Task: estimate the PBEsol result for Mn2Ge (space group P63/mmc, No. 194).
Answer: unit-cell volume (6 atoms) 72.78 Å³

Task: estimate the SevenNet-0 (machine-learned potential) result for PtNiSi2 (space group Pmn21, No. 31).
Answer: unit cell volume 110.3 Å³ and number of formula units Z 2

Task: estimate the r2SCAN result for BaNb2O6 (space group C2/m, No. 12).
Answer: conventional cell volume 282.4 Å³ and number of atoms in the cell 18

Q: What does MACE-MPA-0 (machine-learned potential) give for BaAl2SnO6 (space group R32, No. 155)?
A: The volume of the unit cell (hexagonal axes, Z = 3) is 348.8 Å³ and the volume per atom is 11.63 Å³.

Task: estimate the r2SCAN result for KMgAs (space group P4/nmm).
Answer: unit cell volume (6 atoms) 160.0 Å³

Q: What does PBEsol give for CeCo3B2 (space group P6/mmm, No. 191)?
A: The conventional cell volume (Z = 1) is 63.91 Å³.

Q: What does PBE give for CaSO4 (space group Cmcm, No. 63)?
A: The unit cell volume is 318.2 Å³ and the number of formula units Z is 4.

Q: What does r2SCAN+rVV10 give for Sr3Sn4As4 (space group C2/m, No. 12)?
A: The volume of the conventional unit cell is 631.8 Å³, the number of formula units Z is 2 and the volume per atom is 28.72 Å³.